First-principles data

CuAsTe in Pbcn, cell parameters taken from CuAsSe; DFT (r2SCAN); density of states within about 0.4 eV of the Fermi level 0.221 states/eV per atom